Calculated properties

According to r2SCAN, Mg$_3$NiIn [Pmma, #51] has a Ni 3d partial density of states at the Fermi level per eV per Ni atom of 0.38, an In 5s partial density of states at the Fermi level per eV per In atom of 0.092 and an In 5p partial density of states at the Fermi level per eV per In atom of 0.48.

At the r2SCAN level, Y$_3$CSe$_2$ [Immm, #71] shows an Y 4d partial density of states at the Fermi level per eV per Y atom of 0.47, a C 2p partial density of states at the Fermi level per eV per C atom of 0.080 and a Se 4p partial density of states at the Fermi level per eV per Se atom of 0.055.

At the r2SCAN level, ScMo [Imma, #74] shows a Sc 3d partial density of states at the Fermi level per eV per Sc atom of 0.77 and a Mo 4d partial density of states at the Fermi level per eV per Mo atom of 0.87.

According to r2SCAN, La$_2$AgAu$_3$Sn$_4$ [P$\bar{4}$m2, #115] has a La 5d partial density of states at the Fermi level per eV per La atom of 0.65, a La 4f partial density of states at the Fermi level per eV per La atom of 0.13, an Ag 4d partial density of states at the Fermi level per eV per Ag atom of 0.069, an Au 5d partial density of states at the Fermi level per eV per Au atom of 0.11, a Sn 5s partial density of states at the Fermi level per eV per Sn atom of 0.053 and a Sn 5p partial density of states at the Fermi level per eV per Sn atom of 0.39.

At the r2SCAN level, LiCoAs [P4/nmm] shows a Co 3d partial density of states at the Fermi level per eV per Co atom of 0.92, an As 4s partial density of states at the Fermi level per eV per As atom of 0.023 and an As 4p partial density of states at the Fermi level per eV per As atom of 0.48.

According to r2SCAN, Sc$_{11}$Ir$_4$Sn$_9$ [Cmmm, #65] has a Sc 3d partial density of states at the Fermi level per eV per Sc atom of 0.50, an Ir 5d partial density of states at the Fermi level per eV per Ir atom of 0.34, a Sn 5s partial density of states at the Fermi level per eV per Sn atom of 0.045 and a Sn 5p partial density of states at the Fermi level per eV per Sn atom of 0.26.

At the r2SCAN level, TiTaMoCo [F$\bar{4}$3m, #216] shows a Ti 3d partial density of states at the Fermi level per eV per Ti atom of 0.34, a Ta 5d partial density of states at the Fermi level per eV per Ta atom of 0.31, a Mo 4d partial density of states at the Fermi level per eV per Mo atom of 0.28 and a Co 3d partial density of states at the Fermi level per eV per Co atom of 0.20.

At the r2SCAN level, SrNi$_2$In$_5$ [Immm, #71] shows a Sr 4d partial density of states at the Fermi level per eV per Sr atom of 0.23, a Ni 3d partial density of states at the Fermi level per eV per Ni atom of 0.36, an In 5s partial density of states at the Fermi level per eV per In atom of 0.036 and an In 5p partial density of states at the Fermi level per eV per In atom of 0.22.

At the r2SCAN level, AgZnGa2 [C2/c] shows an Ag 4d partial density of states at the Fermi level per eV per Ag atom of 0.056, a Zn 3d partial density of states at the Fermi level per eV per Zn atom of 0.009, a Ga 4s partial density of states at the Fermi level per eV per Ga atom of 0.080 and a Ga 4p partial density of states at the Fermi level per eV per Ga atom of 0.30.

At the r2SCAN level, Ti$_6$CN$_3$ [P2$_1$/m, #11] shows a Ti 3d partial density of states at the Fermi level per eV per Ti atom of 0.59, a C 2p partial density of states at the Fermi level per eV per C atom of 0.073 and a N 2p partial density of states at the Fermi level per eV per N atom of 0.064.

According to r2SCAN, Zr$_3$SiC [Cmcm, #63] has a Zr 4d partial density of states at the Fermi level per eV per Zr atom of 0.71, a Si 3p partial density of states at the Fermi level per eV per Si atom of 0.18 and a C 2p partial density of states at the Fermi level per eV per C atom of 0.088.

According to r2SCAN, Y$_2$FeIrGa$_4$ [Amm2, #38] has an Y 4d partial density of states at the Fermi level per eV per Y atom of 0.60, a Fe 3d partial density of states at the Fermi level per eV per Fe atom of 1.06, an Ir 5d partial density of states at the Fermi level per eV per Ir atom of 0.43, a Ga 4s partial density of states at the Fermi level per eV per Ga atom of 0.026 and a Ga 4p partial density of states at the Fermi level per eV per Ga atom of 0.25.

According to r2SCAN, Sc$_4$ZnSnO [Cmcm, #63] has a Sc 3d partial density of states at the Fermi level per eV per Sc atom of 0.47, a Zn 3d partial density of states at the Fermi level per eV per Zn atom of 0.008, a Sn 5s partial density of states at the Fermi level per eV per Sn atom of 0.005, a Sn 5p partial density of states at the Fermi level per eV per Sn atom of 0.054 and an O 2p partial density of states at the Fermi level per eV per O atom of 0.015.

According to r2SCAN, V$_3$CoRh$_6$ [P2$_1$/m, #11] has a V 3d partial density of states at the Fermi level per eV per V atom of 0.91, a Co 3d partial density of states at the Fermi level per eV per Co atom of 0.88 and a Rh 4d partial density of states at the Fermi level per eV per Rh atom of 0.55.

According to r2SCAN, GaAl$_4$ [R$\bar{3}$m, #166] has a Ga 4s partial density of states at the Fermi level per eV per Ga atom of 0.14, a Ga 4p partial density of states at the Fermi level per eV per Ga atom of 0.26 and an Al 3p partial density of states at the Fermi level per eV per Al atom of 0.25.

At the r2SCAN level, Nb3Co4B7 [Cmcm] shows a Nb 4d partial density of states at the Fermi level per eV per Nb atom of 0.45, a Co 3d partial density of states at the Fermi level per eV per Co atom of 0.75 and a B 2p partial density of states at the Fermi level per eV per B atom of 0.091.

At the r2SCAN level, Sc$_4$CNS$_2$ [P2/m, #10] shows a Sc 3d partial density of states at the Fermi level per eV per Sc atom of 0.42, a C 2p partial density of states at the Fermi level per eV per C atom of 0.053, a N 2p partial density of states at the Fermi level per eV per N atom of 0.034 and a S 3p partial density of states at the Fermi level per eV per S atom of 0.047.

According to r2SCAN, ScZnGe [Pnma, #62] has a Sc 3d partial density of states at the Fermi level per eV per Sc atom of 1.36, a Zn 3d partial density of states at the Fermi level per eV per Zn atom of 0.016, a Ge 4s partial density of states at the Fermi level per eV per Ge atom of 0.013 and a Ge 4p partial density of states at the Fermi level per eV per Ge atom of 0.12.

At the r2SCAN level, RbBa$_2$OsO$_6$ [P2$_1$/c, #14] shows a Ba 5d partial density of states at the Fermi level per eV per Ba atom of 0.056, an Os 5d partial density of states at the Fermi level per eV per Os atom of 0.94 and an O 2p partial density of states at the Fermi level per eV per O atom of 0.17.

At the r2SCAN level, LaVB4 [P6/mmm] shows a La 5d partial density of states at the Fermi level per eV per La atom of 0.26, a La 4f partial density of states at the Fermi level per eV per La atom of 0.10, a V 3d partial density of states at the Fermi level per eV per V atom of 0.56 and a B 2p partial density of states at the Fermi level per eV per B atom of 0.063.

According to r2SCAN, Y6AuS5 [C2/m] has an Y 4d partial density of states at the Fermi level per eV per Y atom of 0.55, an Au 5d partial density of states at the Fermi level per eV per Au atom of 0.046 and a S 3p partial density of states at the Fermi level per eV per S atom of 0.067.

At the r2SCAN level, Ca2MgPd4Sn3 [P-4m2] shows a Ca 3d partial density of states at the Fermi level per eV per Ca atom of 0.43, a Pd 4d partial density of states at the Fermi level per eV per Pd atom of 0.26, a Sn 5s partial density of states at the Fermi level per eV per Sn atom of 0.046 and a Sn 5p partial density of states at the Fermi level per eV per Sn atom of 0.71.

According to r2SCAN, MgPdAuSn [F$\bar{4}$3m, #216] has a Pd 4d partial density of states at the Fermi level per eV per Pd atom of 0.16, an Au 5d partial density of states at the Fermi level per eV per Au atom of 0.062, a Sn 5s partial density of states at the Fermi level per eV per Sn atom of 0.12 and a Sn 5p partial density of states at the Fermi level per eV per Sn atom of 0.40.

According to r2SCAN, Y2RuGeSi [C2/m] has an Y 4d partial density of states at the Fermi level per eV per Y atom of 0.65, a Ru 4d partial density of states at the Fermi level per eV per Ru atom of 0.59, a Ge 4s partial density of states at the Fermi level per eV per Ge atom of 0.019, a Ge 4p partial density of states at the Fermi level per eV per Ge atom of 0.21 and a Si 3p partial density of states at the Fermi level per eV per Si atom of 0.16.